Simulation summary

Crystal & Space group & Functional & Result \\
\hline
cesium potassium gold arsenide Cs$_3$KAu$_2$As$_2$ & #6 & r²SCAN + SOC & valence spin splitting 9 meV; valence spin splitting coefficient α 0.13 eV Å; conduction spin splitting 6 meV; conduction spin splitting coefficient α 0.20 eV Å \\
glaserite tripotassium sodium disulfate & - & r²SCAN + SOC & valence spin splitting 0.00 meV; valence spin splitting coefficient α 0.00 eV Å; conduction spin splitting 0.00 meV; conduction spin splitting coefficient α 0.00 eV Å \\
Li$_2$TaNbRu$_2$Ge$_2$ & #115 & r²SCAN + SOC & valence spin splitting 0.00 meV; valence spin splitting coefficient α 0.06 eV Å; conduction spin splitting 0.00 meV \\
C24H46Cl2P2Pt & P-1 & r²SCAN + SOC & valence spin splitting 0.00 meV; valence spin splitting coefficient α 0.00 eV Å; conduction spin splitting 0.00 meV; conduction spin splitting coefficient α 0.00 eV Å \\
cesium mercury palladium fluoride CsHgPdF$_5$ & #74 & r²SCAN + SOC & valence spin splitting 0.00 meV; valence spin splitting coefficient α 0.00 eV Å; conduction spin splitting 0.00 meV; conduction spin splitting coefficient α 0.00 eV Å \\
BaZrGe$_2$O$_7$ & #5 & r²SCAN + SOC & valence spin splitting 0.00 meV; conduction spin splitting 0.00 meV \\
minyulite (KAl$_2$(PO$_4$)$_2$(OH)·4H$_2$O) & - & r²SCAN + SOC & valence spin splitting 6 meV; conduction spin splitting 0.00 meV \\
barium selenite (BaSeO$_3$) & #14 & r²SCAN + SOC & valence spin splitting 0.00 meV; valence spin splitting coefficient α 0.00 eV Å; conduction spin splitting 0.00 meV; conduction spin splitting coefficient α 0.00 eV Å \\
K$_2$HF & #166 & r²SCAN + SOC & valence spin splitting 0.00 meV; valence spin splitting coefficient α 0.00 eV Å; conduction spin splitting 0.00 meV; conduction spin splitting coefficient α 0.00 eV Å \\
thallium magnesium tin fluoride Tl$_4$Mg$_3$SnF$_{12}$ & #229 & r²SCAN + SOC & valence spin splitting 0.00 meV; valence spin splitting coefficient α 0.00 eV Å; conduction spin splitting 0.00 meV; conduction spin splitting coefficient α 0.00 eV Å \\
PbAsO$_2$F & #63 & r²SCAN + SOC & valence spin splitting 0.00 meV; valence spin splitting coefficient α 0.00 eV Å; conduction spin splitting 0.00 meV; conduction spin splitting coefficient α 0.00 eV Å \\
Mg3AlSb3 & Pnma & r²SCAN + SOC & valence spin splitting 0.00 meV; valence spin splitting coefficient α 0.00 eV Å; conduction spin splitting 0.00 meV; conduction spin splitting coefficient α 0.00 eV Å \\
lithium radium nitride Li$_4$RaN$_2$ & #141 & r²SCAN + SOC & valence spin splitting 0.00 meV; valence spin splitting coefficient α 0.00 eV Å; conduction spin splitting 0.00 meV; conduction spin splitting coefficient α 0.00 eV Å \\
C$_5$H$_7$BClNO$_2$ & #7 & r²SCAN + SOC & valence spin splitting 7 meV; conduction spin splitting 0.00 meV \\
Bi$_2$O$_2$ICl & #99 & r²SCAN + SOC & valence spin splitting 14 meV; valence spin splitting coefficient α 0.41 eV Å; conduction spin splitting 39 meV; conduction spin splitting coefficient α 0.58 eV Å \\
C$_{16}$H$_{11}$N$_3$ & #2 & r²SCAN + SOC & valence spin splitting 0.00 meV; valence spin splitting coefficient α 0.00 eV Å; conduction spin splitting 0.00 meV; conduction spin splitting coefficient α 0.00 eV Å \\
NaClF6 & C2/m & r²SCAN + SOC & valence spin splitting 0.00 meV; valence spin splitting coefficient α 0.00 eV Å; conduction spin splitting 0.00 meV; conduction spin splitting coefficient α 0.00 eV Å \\
C4H4O4 & P21/c & r²SCAN + SOC & valence spin splitting 0.00 meV; valence spin splitting coefficient α 0.00 eV Å; conduction spin splitting 0.00 meV; conduction spin splitting coefficient α 0.00 eV Å \\
Ca2SnS4 & Pbam & r²SCAN + SOC & valence spin splitting 0.00 meV; valence spin splitting coefficient α 0.00 eV Å; conduction spin splitting 0.00 meV; conduction spin splitting coefficient α 0.00 eV Å \\
W$_2$MoTe$_2$Se$_4$ & #156 & r²SCAN + SOC & valence spin splitting 420 meV; conduction spin splitting 19 meV \\
CdSbI & P21/m & r²SCAN + SOC & valence spin splitting 0.00 meV; valence spin splitting coefficient α 0.00 eV Å; conduction spin splitting 0.00 meV; conduction spin splitting coefficient α 0.00 eV Å \\
C28H32O4S2 & P-1 & r²SCAN + SOC & valence spin splitting 0.00 meV; valence spin splitting coefficient α 0.00 eV Å; conduction spin splitting 0.00 meV; conduction spin splitting coefficient α 0.00 eV Å \\
LaPdSbO$_6$ & #163 & r²SCAN + SOC & valence spin splitting 0.00 meV; valence spin splitting coefficient α 0.00 eV Å; conduction spin splitting 0.00 meV; conduction spin splitting coefficient α 0.00 eV Å \\
strontium silver phosphide SrAgP & #109 & r²SCAN + SOC & valence spin splitting 24 meV; conduction spin splitting 5 meV; conduction spin splitting coefficient α 0.29 eV Å \\